DFT results

* cubic Bi1 Pd1 Se1 (P2_13, no. 198), (111) surface, terminated by half a layer of Se, with 3 Bi beneath: r²SCAN WF 4.60 eV
* rhombohedral Co3 Sn2 Ti2 (R3m, no. 160): PBEsol+DMFT largest long-lived d-shell local moment in the paramagnetic state 0.640 μB, largest instantaneous d-shell magnetic moment 1.625 μB, QP mass enhancement 1.726
* rhombohedral RhF3 (rhodium(III) fluoride) (R-3c, no. 167), free carriers (electrons): r2SCAN + spin-orbit coupling (remark: The undoped crystal's own electrons and holes change the coefficient by 10 μV/K or more up to 10¹⁸ per cm³ at 900 K, and the second set's often at heavier doping and lower temperature too. Those values hang on the gap, and on giving electrons and holes the same relaxation time. r2SCAN usually makes a gap too narrow. HSE06 gives these bands a gap of 3.12 eV) (S²σ/τ)_max at T = 300 K 34 ×10¹⁰ W/(m K² s), (S²σ/τ)_max at T = 600 K 58 ×10¹⁰ W/(m K² s), (S²σ/τ)_max at T = 900 K 69 ×10¹⁰ W/(m K² s)
* tetragonal Al3 Fe1 Mn2 (P4/mmm, no. 123): r²SCAN shear elastic modulus 79 GPa, tensile modulus 195 GPa
* cubic Be3 Hg1 Te4 (P-43m, no. 215): SCAN+rVV10 formation energy per atom -0.31 eV/atom
* monoclinic Cd3 S2 Te4 Zn3 (Cm, no. 8): PBEsol atomic volume 27.7 Å3/atom
* orthorhombic CaGa2O4 (monocalcium gallate) (Pna2_1, no. 33), (100) surface, terminated by O (out of 3 O), with 2 O (out of 3 O) and CaO beneath, from the bulk band edges: HSE06 surface ionization energy 7.73 eV
* trigonal Co1 H6 K2 Li1 (P-3m1, no. 164), temp. 300 K: r²SCAN 3rd-order/2nd-order force ratio in percent for thermal displacements with classical statistics 20, wave-like tunneling share of κL in percent 2
* rhombohedral K2 O12 Pd1 U3 (R-3m, no. 166): r²SCAN computed SOC-corrected minimum direct gap 1.44 eV
* trigonal Ba1 Br6 Ce1 In1 (P-31c, no. 163): r2SCAN+U absolute difference between majority- and minority-spin VBM energies 0.26 eV, energy of the other spin channel's band edge above the conduction band minimum 0.84 eV
* monoclinic O8 P2 Sr1 Ti1 (C2/m, no. 12): r2SCAN shifted to the HSE06 gap refractive index (589 nm, 23° from c) 1.80, b-axis refractive index at 589 nm 1.80, refractive index at 589 nm in a direction 27° from the a axis 1.87
* NaTaWN4 (C2221): r²SCAN density ρ 5.93 g/cm3, atomization energy per atom 5.95 eV/atom
* triclinic Ac2 Ir1 Mn1 O8 (P-1, no. 2): HSE06 computed VBM–CBM gap 1.09 eV
* triclinic C13H11ClN2O7 (P-1, no. 2): r2SCAN+rVV10 electron DOS mass mde 9.9 m_0, effective density of states at the conduction band edge at 300 K 7.8e+20 per cm³, energy offset of the second conduction band from the first 0.03 eV, hole eff. mass 39 m_0, valence-band density-of-states effective mass 16 m_0, valence band effective density of states Nv at 300 K 1.7e+21 per cm³
* C4H5EuN2O7S (P21/c): r2SCAN+rVV10 degree of spin polarization of the current 28 %
* Sr2GaTaO6 (I4/m), Sr vacancy, in the growth that favours it most: r2SCAN with HSE06 band edges (remark: further charges may be stable) formation energy with the Fermi level at midgap -0.14 eV